DFT results

At the r2SCAN level, the (10-11) surface of WC-type MoN (P-6m2) (ending in N over Mo) shows an E_vac − E_F of 4.23 eV. In experiments on MoN (phase not stated), the work function is 5.33 eV (capacitor top electrode material).
At the PBEsol level, the (3 1 1) surface of cubic LiDy2Rh (Fm-3m, cubic) shows an E_vac − E_F of 2.99 eV.
According to PBEsol, the (1 1 0) surface of cubic MgAg2Cu (Fm-3m, cubic) (8.9 Å thick film) (remark: doubtful: the k-mesh, or the interpolation on it, may be too coarse) has an E_vac − E_F of 4.17 eV.
According to r2SCAN, the (1 0 0) surface of orthorhombic Y5Si2Sb2 (Cmce, orthorhombic) has an E_vac − E_F of 4.15 eV.
At the r²SCAN+rVV10 level, the (1 0 0) surface of CsCl-type ThBi (terminated by half a plane of Th over Bi) shows an E_vac − E_F of 3.06 eV.
At the PBEsol level, the (10-10) surface of hexagonal MgSc2B6 (P6/mmm, hexagonal) (9.3 Å thick film) shows an E_vac − E_F of 3.87 eV.
According to PBEsol, the (1 0 1) surface of tetragonal CaCo2As2 (I4/mmm, tetragonal) (7.4 Å thick film) has an E_vac − E_F of 4.51 eV.
According to r2SCAN, the (0 0 1) surface of tetragonal SrMnRuAs2 (I-4m2, tetragonal) (terminated by half a plane of Sr over As) has an E_vac − E_F of 1.60 eV.
According to r2SCAN, the (0 0 1) surface of orthorhombic Ta3WIr4 (Pmmm, orthorhombic) (terminated by TaIr over TaIr and WIr) has an E_vac − E_F of 4.72 eV.
According to r2SCAN, the (01-13) surface of Ba4Cu3Te3 (P-3m1) has an E_vac − E_F of 2.96 eV.
According to r2SCAN, the (010) surface of BeB2 (Cmcm) has an E_vac − E_F of 3.88 eV.
According to r2SCAN, the (211) surface of Nb6FeAl (Pm-3) has an E_vac − E_F of 3.92 eV.
At the r2SCAN level, the (0 0 1) surface of cubic WAl (Fd-3m, cubic) (10.9 Å thick film) shows an E_vac − E_F of 4.04 eV.
According to MVS, the (1 0 0) surface of monoclinic RhPt8Pd2 (C2/m, monoclinic) (6.8 Å thick film) has an E_vac − E_F of 4.80 eV.
According to r2SCAN, the (0 1 0) surface of orthorhombic ZrTi2N (Cmmm, orthorhombic) (terminated by Ti over ZrN) has an E_vac − E_F of 3.52 eV.
At the PBEsol level, the (1 1 0) surface of monoclinic Zr4ZnIn (C2/m, monoclinic) (10.9 Å thick film) shows an E_vac − E_F of 4.01 eV.
According to PBEsol, the (1 1 3) surface of tetragonal HfZn2Al (P4/mmm, tetragonal) has an E_vac − E_F of 4.04 eV.
According to r2SCAN, the (10-11) surface of rhombohedral Mg2B (R3m, rhombohedral) (terminated by Mg over Mg and Mg) has an E_vac − E_F of 3.66 eV.
At the r2SCAN level, the (0001) surface of rhombohedral Sc4Pt3Zn (R-3m, rhombohedral) (terminated by half a plane of Zn over Sc) shows an E_vac − E_F of 3.29 eV.
According to WC, the (1 1 0) surface of orthorhombic La3Pd2Au3 (Cmcm, orthorhombic) (7.7 Å thick film) has an E_vac − E_F of 2.65 eV.
According to r2SCAN, the (4 0 -1) surface of monoclinic Ti2V3C4 (C2/m, monoclinic) has an E_vac − E_F of 4.04 eV.
At the r2SCAN level, the (100) surface of VCoP (Pnma) (ending in V over Co) shows an E_vac − E_F of 3.62 eV.
At the r2SCAN level, the (11-20) surface of hexagonal Hf5Al3N (P63/mcm, hexagonal) shows an E_vac − E_F of 4.53 eV.
According to PBEsol, a (100)-oriented film of Pd7In (thickness ≈ 8 Å, Al substituted for the outermost In) has an E_vac − E_F of 5.08 eV.